Computed values

crystal, space group, case, method, Ir Mössbauer isomer shift with respect to iridium metal [mm/s]
IrBaB, Cmce, 193Ir Mössbauer spectroscopy, DFT-r2SCAN, 1.81
CaNiIr2Ga4, R-3m, 193Ir Mössbauer spectrum, DFT-r2SCAN, 0.25
Al2IrRuFe2Ti2, P-4m2, 193Ir Mössbauer spectroscopy, DFT-r2SCAN, 0.94
Ir2LaSi2N, I4/mmm, 193Ir Mössbauer spectroscopy, DFT-r2SCAN, 0.02
double perovskite IrCuSr2O6, -, 193Ir Mössbauer spectroscopy, DFT-r2SCAN, 0.80
GaIrZr4, I422, 193Ir Mössbauer spectroscopy, DFT-r2SCAN, 2.19
Zr6IrZn5, Cmmm, 193Ir Mössbauer spectrum, DFT-r2SCAN, 1.87